crystal; method; W_sep [J/m²]; minimum atom–atom distance between film and substrate [Å]; interfacial contact potential [eV]
Fd-3m LaMg2(110) on Fm-3m Cu(111), fit 2; r2SCAN+rVV10; 2.40; 2.57; -1.78